First-principles data

r2SCAN gives Au2Ag3Ca (C2/m) a unit-cell volume (Z = 4) of 479.8 Å³. MACE-MPA-0 (machine-learned potential) gives AlGa2As3 (P3m1) a unit cell volume (Z = 2) of 283.8 Å³. revTPSS predicts that rock-salt SnTe (Fm-3m) has a conventional cell volume (8 atoms) of 252.6 Å³. LDA predicts that RbCsTe (P4_2/mmc) has a unit-cell volume (6 atoms) of 295.2 Å³ and a volume per atom of 49.20 Å³. r2SCAN gives Ga2TiO2 (P21) a unit-cell volume of 298.6 Å³, a number of atoms in the cell of 20 and a volume per atom of 14.93 Å³. PBEsol predicts that PbSiGe2 (Amm2) has a conventional cell volume (16 atoms) of 415.2 Å³. PET-OMAD-S (machine-learned potential) predicts that Zr4AsN3 (Pm-3m) has a volume of the conventional unit cell of 112.3 Å³ and a number of formula units Z of 1. r2SCAN+rVV10 gives CdCu2SiTe2S2 (C2) a unit cell volume of 366.2 Å³, a number of formula units Z of 2 and a volume per atom of 22.89 Å³. r2SCAN+rVV10 gives C15H9NO6 (P2_1/m) a unit cell volume of 639.2 Å³ and a number of formula units Z of 2. rev-vdW-DF2 predicts that Sn7MgO8 (Amm2) has a unit cell volume of 568.2 Å³, a number of formula units Z of 2 and a volume per atom of 17.76 Å³. optB88-vdW gives TiIn (Pmma) a volume of the unit cell (4 atoms) of 77.13 Å³. PBE+D3(BJ) gives VWSe2Te2 (P3m1) a unit cell volume (Z = 1) of 129.6 Å³. rVV10 gives Zn4Pt5Fe (P4/mmm) a cell volume V of 148.4 Å³ and a number of formula units Z of 1. r2SCAN gives RhCrV2Ta2 (Cm) a volume of the conventional unit cell of 351.3 Å³ and a number of formula units Z of 4. HSE06 predicts that Cd4MgS4Te (R3m) has a unit cell volume (hexagonal axes, 30 atoms) of 800.3 Å³ and a volume per atom of 26.68 Å³. PET-OMat-S (machine-learned potential) predicts that Y2NiGeO6 (R-3) has a unit cell volume (hexagonal axes, Z = 3) of 340.3 Å³. PBE+D3(BJ) gives Sc2SeTe2 (R-3m) a cell volume V (hexagonal axes) of 388.6 Å³ and a number of atoms in the cell of 15. r2SCAN+U gives VTi2O5 (C2/c) a unit-cell volume of 342.4 Å³ and a number of atoms in the cell of 32. PET-OMat-S (machine-learned potential) gives t-HfO2 a volume of the conventional unit cell (6 atoms) of 67.50 Å³. SevenNet-l3i5 (machine-learned potential) gives Ni4Pd3Al (Fmmm) a cell volume V of 415.1 Å³, a number of atoms in the cell of 32 and a volume per atom of 12.97 Å³. LDA predicts that InS (R-3m) has a volume of the unit cell (hexagonal axes, Z = 6) of 302.9 Å³. PBE gives elpasolite AgCs2SbCl6 a unit cell volume (40 atoms) of 1283 Å³ and a volume per atom of 32.08 Å³. PBE gives ZnCd3O4 (P-43m) a unit cell volume of 126.2 Å³, a number of formula units Z of 1 and a volume per atom of 15.78 Å³. PET-OMat-S (machine-learned potential) predicts that Al2Fe2La2C (C2/m) has a cell volume V (Z = 2) of 267.6 Å³.